Calculated properties

tetragonal BaSi2As2 in P42mc was studied in r2SCAN, where its VBM shift per unit temperature at 300 K excluding lattice expansion equals 0.00 meV/K, its ZPR_v at fixed lattice constants equals 7 meV and its valence band edge shift at 300 K (fixed lattice) equals 6 meV. triclinic InPSe3S in P1 was studied in r2SCAN, where its slope of the CB edge energy vs. temperature at T = 300 K in a fixed cell equals -0.49 meV/K, its ZPR_c at fixed lattice constants equals -73 meV and its electron–phonon renormalisation of the conduction band minimum at 300 K with fixed lattice parameters equals -181 meV. Within r2SCAN, AgCuCdSiS4 in I-4 is found to have a slope of the CB edge energy vs. temperature at T = 300 K in a fixed cell of -0.12 meV/K, a ZPR_c at fixed lattice constants of -37 meV and an electron–phonon renormalisation of the conduction band minimum at 300 K with fixed lattice parameters of -59 meV. Within r2SCAN, tetragonal PbTiO3 in P4mm is found to have a VBM shift per unit temperature at 300 K excluding lattice expansion of 0.28 meV/K, a ZPR_v at fixed lattice constants of 126 meV and a valence band edge shift at 300 K (fixed lattice) of 179 meV. Within r2SCAN, tetragonal MgCdSi2As4 in I-4 is found to have a VBM shift per unit temperature at 300 K excluding lattice expansion of 0.16 meV/K, a ZPR_v at fixed lattice constants of 28 meV and a valence band edge shift at 300 K (fixed lattice) of 60 meV.